First-principles data

Crystal	Space group	Functional	Remark	net moment m per formula unit [Bohr magnetons]
Fe4P2Zr	P42/mnm, #136	DFT-r2SCAN	-	9.37
SrLaMgOsO6	R3	DFT-r2SCAN	-	0.00
TlGdTe2	R-3m	r2SCAN+rVV10	-	0.00
As2Na2OTi2	I4/mmm, #139	vdW-DF2	in its own antiferromagnetic order	0.00
Ta2W4Mo3	P4/nmm	DFT-r2SCAN	-	0.00
NiAs-type IrSb	-	optB86b-vdW	-	0.00
Ge3Sb4Se9S3	R3c	DFT-r2SCAN	-	0.00
AgGaO8Se2	R-3, #148	r2SCAN+rVV10	-	0.00